r2SCAN gives YRh2In5 [Immm, #71] a N(EF) of 0.37 per eV per atom.